First-principles data

Compound & Symmetry & System & Theory & (PF/τ)_max (300 K) [×10¹⁰ W/(m K² s)] & (PF/τ)_max (600 K) [×10¹⁰ W/(m K² s)] & (PF/τ)_max (900 K) [×10¹⁰ W/(m K² s)] \\
\hline
strontium rhodium niobium oxide Sr$_{4}$RhNbO$_{8}$ & Cmmm, orthorhombic & electrons as charge carriers & HSE06+SOC & 9.0 & 17 & 25 \\